CdCeCsSe3 (space group Cmcm, #63) / r2SCAN (remark: in its own antiferromagnetic order) / magnetic moment per formula unit 0.00 μB
Bi3Ba6O2 (space group I4/mmm, #139) / r²SCAN+rVV10 / total magnetic moment 0.00 μB/formula unit
BiV2O5 (space group P21/c) / r²SCAN+U / total spin moment 0.00 μB per formula unit
Mn4BaAs3 (space group P4/mmm, #123) / r2SCAN / M_tot per f.u. 0.00 μ_B
CsMnF4 (space group I4/mcm) / PBE / magnetic moment per formula unit 0.00 μB
TiVO2 (space group P-6) / HSE06 / net magnetic moment 1.0 μB/formula unit
FeLi2SiO4 (space group Pnma, #62) / r²SCAN+U / magnetic moment 0.00 μB per formula unit
Hf3Te (space group I-4, #82) / r2SCAN / magnetic moment per formula unit 0.00 μB
alpha-quartz SiO2 (space group P3221, #154) / r2SCAN / magnetic moment per formula unit 0.00 μB
Pt2Ta (space group Cmcm, #63) / r2SCAN / magnetic moment 0.00 μB/formula unit
GdPb11SbTe17 (space group P1, #1) / r²SCAN+rVV10 (remark: the magnetic order is undecided) / net moment 7.00 μB/formula unit
GeSiO4 (space group I-4, #82) / HSE06 / M_tot 0.00 μB per formula unit
CaLuNi (space group Cmcm) / r2SCAN / magnetic moment 0.00 μB per formula unit
Bi3La4Se (space group P2/c, #13) / r²SCAN+rVV10 / net magnetic moment 0.00 μB/formula unit
ZnCo2Ti (space group Fm-3m, #225) / r2SCAN / total spin moment 0.00 μB/formula unit
IrFe5 (space group Cmmm, #65) / PBEsol+SOC / net moment per formula unit 13.47 μB